First-principles data

formula	space group	case	theory	remark	result	experiment
monoclinic Y8As4Se3	C2/m	-	r2SCAN+rVV10	-	Fermi-level DOS projected onto Y 4d orbitals (per eV per Y atom) 0.71; Fermi-level DOS projected onto As 4s orbitals (per eV per As atom) 0.003; Fermi-level DOS projected onto As 4p orbitals (per eV per As atom) 0.082; Fermi-level DOS projected onto Se 4p orbitals (per eV per Se atom) 0.073	-
rhombohedral RbNa2TmF6	R3	O_F, 9b site (0.01, 0.34, 0.13)	r2SCAN with HSE06 band edges	-	ZPL (h⁺ capture at q = -1) 4.76 eV; relaxation energy for hole capture in charge state -1 1.70 eV; mean phonon energy E_ph for capture of a hole by the -1 charge state 46 meV; lower limit of the Huang-Rhys parameter for hole capture at q = -1 36.6; classical hole capture barrier (q = -1) 1.38 eV; E_em (radiative h⁺ capture, initial charge -1) 3.07 eV	-
trigonal TlScCr2O8	P-3m1	-	r²SCAN	-	formation energy per atom -2.18 eV per atom	-
tetragonal RbCuFCl2	I4/mcm	O_F, site fraction 1/6	GGA-PBEsol	-	DOS within ~0.4 eV of E_F 0.308 states/eV per atom	-
rhombohedral BiCdO3	R3	300 K	r²SCAN	-	cubic force at classical thermal amplitudes (% of harmonic) 18; four-phonon percentage of the total scattering rate of heat-carrying phonons 7; percentage of lattice thermal conductivity from wave-like tunnelling 13	-
amorphous SiO2	-	Eu on Si's site	HSE06	this method missed its lab check; a learned potential made the glass; HSE06 spreads holes too much in silica	trap level σ over sites (vertical transition 0 → -1, energies from E_v) 0.18 eV; trap level σ over sites (vertical transition -1 → 0, energies from E_v) 0.12 eV; trap level σ over sites (vertical transition -2 → -1, energies from E_v) 0.38 eV	-
MgGeAs2(001) [I-42d]/InN(11-20) [P63mc] heterostructure	-	-	r2SCAN+rVV10 with HSE06 band edges	-	valence-band offset (MgGeAs2 minus InN) 0.98 eV; conduction-band offset (MgGeAs2 minus InN) 1.80 eV	-
rhombohedral CdZnSe2	R3m	-	r2SCAN+rVV10	-	specific heat c_v at 298 K 0.284 kJ/(kg K)	-
tetragonal CaNi2GeP	I4mm	-	r²SCAN	-	shear elastic modulus 60.6 GPa; Young modulus 153 GPa; transverse contraction ratio 0.26; crystal density 5.70 g/cm^3; bulk modulus 108 GPa; universal elastic anisotropy (A_U) 0.38	-
orthorhombic Cs2HgPuCl6	Pmmn	-	r2SCAN+rVV10	-	E_above_hull 113 meV/atom; E_coh 3.39 eV per atom; crystal density 4.00 g/cm^3; E_form (SOC) -2.008 eV per atom	-
trigonal strontium oxide	P-3m1	-	r²SCAN	-	bulk elastic modulus 92 GPa	SrO (rocksalt, Fm-3m): bulk modulus 88 GPa (adiabatic)
monoclinic HgC4N3H5Cl2	P21/m	-	r2SCAN+rVV10	-	C11 27.1 GPa; C12 8.5 GPa; C13 11.0 GPa; C22 38.3 GPa; C23 11.1 GPa; C33 29.5 GPa	-
tetragonal Ti3Ir2Zn	P4/mmm	-	r²SCAN	-	mean ε2 over 800–2500 nm (interband only, no Drude term) 35	-
La2BiN	P4/nmm	neutral La vacancy, site 2a at 0.75 0.25 0, La-rich	r2SCAN+rVV10	-	ΔE_f without atomic relaxation 6.80 eV	-
triclinic RhTiF6	P-1	-	r2SCAN+U	-	closest Ti–F contact distance 1.84 Å; closest Rh–F contact distance 2.03 Å	-
CsTlSn2F6	Amm2	-	r2SCAN with spin–orbit coupling	-	r2SCAN+SOC band gap 2.88 eV	-